{"compound": "Sc5FeSe6", "space_group": "#162", "method": "PET-OMat-S (machine-learned potential)", "remark": "not the ground state", "heat of formation [eV/atom]": -1.37}